At the r²SCAN level, K2MgBrClI2 (Immm) shows a volume of the unit cell (14 atoms) of 474.0 Å³.